Computed values

monoclinic Al$_3$GaIn$_2$N$_6$ (Cm); PET-MAD-S 1.6 (machine-learned potential); cell volume (Z = 2) 291.3 Å³
SmPaO4 (I41/amd); r²SCAN; cell volume (Z = 4) 319.7 Å³; volume per atom 13.32 Å³